Calculated properties

Compound; Symmetry; Functional; Result
ordered Ga0.75Al0.25P; #160; GFN1-xTB (tight binding); unit cell volume (hexagonal axes, 24 atoms) 532.9 Å³
C6H6N4O2; #2; SevenNet-0+D3(BJ) (machine-learned potential); "unit cell volume 335.6 Å³; number of atoms in the cell 36"
Sc1 W5; #65; r2SCAN meta-GGA; unit cell volume (12 atoms) 196.7 Å³
Zr3MnAl3Si2; P-62m; BLYP; unit cell volume (Z = 1) 156.9 Å³
Ga1 O1 Y3; #62; r2SCAN+rVV10; "volume of the unit cell 416.6 Å³; number of atoms in the cell 20"
zinc-blende ZnS; F-43m; DFT-LDA; "volume of the conventional unit cell 151.7 Å³; number of atoms in the cell 8"
Al5 Cu3; #38; HSE06 hybrid DFT; "unit-cell volume 230.3 Å³; number of atoms in the cell 16"
Al1 As3 In5 P3; #156; PET-MAD-S 1.6 (machine-learned potential); "unit cell volume 313.4 Å³; number of atoms in the cell 12; volume per atom 26.12 Å³"